First-principles data

r2SCAN+SOC run on hexagonal Hf₂Si (dihafnium silicide) (P6̄2m, #189) finished: unit-cell volume (Z = 3) = 169.3 Å³
PET-OMAD-S (machine-learned potential) run on orthorhombic La₃Rh₄Ge₄ (lanthanum rhodium germanide) (Immm, #71) finished: unit-cell volume (22 atoms) = 436.5 Å³, volume per atom = 19.84 Å³
PET-OMat-S (machine-learned potential) run on orthorhombic ZrPtSi₂ (zirconium platinum silicide) (Pmn2₁, #31) finished: unit-cell volume = 127.2 Å³, number of atoms in the cell = 8
DFT-r2SCAN run on orthorhombic CsLaCdTe₃ (cesium lanthanum cadmium telluride) (Cmcm, #63) finished: unit-cell volume (Z = 4) = 985.0 Å³
MACE-MPA-0 (machine-learned potential) run on orthorhombic intermetallic La₂NiSn₄ (Amm2, #38) finished: unit-cell volume = 369.9 Å³, number of atoms in the cell = 14, volume per atom = 26.42 Å³
r2SCAN+rVV10 run on monoclinic C₈H₁₂BGaIN₄S₂ (C2/m, #12) finished: unit-cell volume (Z = 4) = 1348 Å³
DFT-r2SCAN run on 2H delafossite copper gallium oxide finished: unit-cell volume (8 atoms) = 87.12 Å³
DFT-PBE run on cubic MnRhAs (manganese rhodium arsenide) (F4̄3m, #216) finished: unit-cell volume (12 atoms) = 198.0 Å³
EAM (force field) run on monoclinic intermetallic Fe₂Pt₃Pd₇ (C2/m, #12) finished: unit-cell volume (24 atoms) = 338.2 Å³
DFT-r2SCAN run on tetragonal LaNdCu₂O₂Te₂ (P4mm, #99) finished: unit-cell volume (8 atoms) = 161.3 Å³
DFT-r2SCAN run on rhombohedral intermetallic Fe₅Co₂Sn (R3̄m, #166) finished: unit-cell volume (hexagonal axes) = 298.8 Å³, number of atoms in the cell = 24
DFT-r2SCAN run on hexagonal NbP₂ (niobium diphosphide) (P6/mmm, #191) finished: unit-cell volume = 44.31 Å³, number of formula units Z = 1
PET-OMAD-S (machine-learned potential) run on orthorhombic MgSe₂ (magnesium selenide) (Pnnm, #58) finished: unit-cell volume = 136.2 Å³, number of atoms in the cell = 6, volume per atom = 22.70 Å³
MACE-MPA-0 (machine-learned potential) run on orthorhombic Sc₆Zn₅Si (scandium zinc silicide) (Cmmm, #65) finished: unit-cell volume = 439.4 Å³, number of atoms in the cell = 24
DFT-r2SCAN run on cubic TaSi₄N₇ (F4̄3m, #216) finished: unit-cell volume (Z = 4) = 542.9 Å³
DFT-r2SCAN run on BaSrSn2Te4 (P2/m) finished: unit-cell volume = 295.5 Å³, number of formula units Z = 1
PET-OMat-S (machine-learned potential) run on NbCoPtSi2 (I-4m2) finished: unit-cell volume (Z = 2) = 142.5 Å³
r2SCAN+rVV10 run on rhombohedral InSn₃I₈ (indium tin iodide) (R3̄m, #166) finished: unit-cell volume (hexagonal axes, 36 atoms) = 1445 Å³
MACE-MPA-0 (machine-learned potential) run on rhombohedral Mg₆CuS₇ (magnesium copper sulfide) (R3̄m, #166) finished: unit-cell volume (hexagonal axes, Z = 3) = 735.4 Å³, volume per atom = 17.51 Å³
DFT-r2SCAN run on trigonal NbTaSi₃C₅ (P3m1, #156) finished: unit-cell volume = 118.6 Å³, number of formula units Z = 1
MACE-MPA-0 (machine-learned potential) run on Ag2CrO4 (Cmcm) finished: unit-cell volume (28 atoms) = 416.9 Å³
PET-MAD-S 1.6 (machine-learned potential) run on rock salt silicon carbide (Fm3̄m, #225) finished: unit-cell volume = 65.65 Å³, number of formula units Z = 4
r2SCAN+rVV10 run on monoclinic VHSe (P2₁/m, #11) finished: unit-cell volume (Z = 2) = 85.74 Å³
r2SCAN+rVV10 run on SnGeS2 (Cm) finished: unit-cell volume (8 atoms) = 184.2 Å³